We ran r2SCAN+rVV10 on C18H13AuFP (space group P-1, #2) and found that its splitting of the top two valence bands is 0.50 eV.
We ran r2SCAN+D3(BJ) on an atomically thin sheet of RhSbS3 (space group P2_1/m, #11) (thickness of 3 layers) and found that its conduction band minimum below the vacuum level is 4.84 eV.
Experimentally, GeO2 (P42/mnm) has a linear thermal expansion coefficient of 7.01 10⁻⁶/K (tetragonal, in the basal plane, 300 K) and a linear thermal expansion coefficient of 1.61 10⁻⁶/K (tetragonal, along c, 300 K). When rutile germanium(IV) oxide (space group P4_2/mnm, #136) is calculated with r2SCAN meta-GGA, the thermal expansion coefficient along the a axis at 300 K is 6.9 10⁻⁶/K, the b-axis CTE at 300 K is 6.9 10⁻⁶/K and the linear thermal expansion coefficient along the c axis at 300 K is 2.2 10⁻⁶/K.
We ran TM on MgTiN2 (space group I41/amd) and found that its atomic volume is 9.7 Å³ per atom.
When CsMnInBr4 (space group P2_1/m, #11) is calculated with r2SCAN+U+rVV10, the me* along a is 0.52 m_e, the effective mass of electrons along the crystallographic b axis is 0.76 m_e and the electron effective mass perpendicular to the ab plane is 14 m_e.
We ran r2SCAN+U on CaMoO3 (space group P21/c) and found that its maximum sphere-projected spin moment is 1.05 μB, its mean spin splitting ⟨ΔEs⟩ of the filled bands (topmost 1 eV) is 0.016 eV, its mean spin splitting ⟨ΔEs⟩ of the empty bands (lowest 1 eV) is 0.022 eV and its energy of the lowest competing magnetic order relative to the lowest altermagnetic order is 14 meV per magnetic atom.
We ran HSE03 on MoSi2-type Ti2Pd (space group I4/mmm) and found that its lowest optical phonon frequency at Γ (imaginary shown as negative) is 149.1 cm⁻¹.
When TlSe-type thallium monosulfide is calculated with r2SCAN+rVV10, the nearest-neighbour Tl–S distance is 2.57 Å.